| crystal | symmetry | method | remark | result |
|---|---|---|---|---|
| BiCl3 | Pnma, #62 | r2SCAN+rVV10 | - | net moment per formula unit 0.00 μB |
| CuGa2TaN4 | Pmn21, #31 | r²SCAN | - | magnetic moment 0.00 μB/formula unit |
| K2OsCl3Br3 | Fmm2, #42 | HSE06 | another spin order may be lower | magnetic moment per formula unit 2.00 μB |
| NaMoSe2 | P-1, #2 | r²SCAN | - | magnetic moment 0.00 μB/formula unit |
| Mn2CuIn | F-43m | PBEsol+SOC | - | magnetic moment per formula unit 0.28 μB |
| CsSc7Ir4Pt4Al3Te2 | Pmmm, #47 | r²SCAN | - | magnetic moment 0.00 μB per formula unit |
| α-PbO | P4/nmm | r2SCAN+rVV10 | - | net moment 0.00 μB/formula unit |
| Eu2SI2 | R-3m, #166 | r2SCAN+rVV10 | - | magnetic moment per formula unit 14.0 μB |
| Sr3CuRuO6 | C2/c, #15 | PBEsol | another spin order may be lower | magnetic moment 1.92 μB/formula unit |
| Pb2MoO4 | P-421c, #114 | r2SCAN+U | - | magnetic moment 0.00 μB/formula unit |
| MnFeSi4 | P4/mmm, #123 | PBEsol | - | magnetic moment 0.28 μB/formula unit |
| Sc2FeCo3 | R-3m, #166 | r²SCAN | - | total magnetic moment per formula unit 5.02 μB |
| Cs10Si4Te3 | R3m, #160 | r²SCAN | - | total spin moment 0.00 μB/formula unit |
| BaHo2CuO5 | Pnma | B3LYP | in its own antiferromagnetic order; 4f moments left out | magnetic moment 0.00 μB per formula unit |
| LaAlF6 | R-3m, #166 | HSE06 | - | total spin moment 0.00 μB per formula unit |
| Li2OsTaO6 | Pc, #7 | r²SCAN | - | magnetic moment 0.00 μB per formula unit |
| MgCr2ZrTe5 | C2/m | r2SCAN+rVV10 | the magnetic order is undecided | total spin moment per formula unit 5.25 μB |
| Mn2RuAuSb2 | P-4m2, #115 | LDA | another spin order may be lower | net magnetic moment 7.05 μB per formula unit |
| Lu2HfRe5Al | C2, #5 | r²SCAN | - | net moment 0.00 μB/formula unit |
| Ra2ScTaO6 | Fm-3m, #225 | r²SCAN | - | total magnetic moment 0.00 μB/formula unit |
| Ta6GeBi | P4/nmm, #129 | r²SCAN | - | magnetic moment per formula unit 0.00 μB |
| La2ScTiO6 | P21/c, #14 | PBEsol | - | net moment per formula unit 0.94 μB |
| PaSc3 | P-6m2, #187 | PBEsol | the magnetic order is undecided | net magnetic moment 0.61 μB per formula unit |
| Ce(HPO3)2 | P-3m1, #164 | r2SCAN+rVV10 | - | total magnetic moment 0.00 μB/formula unit |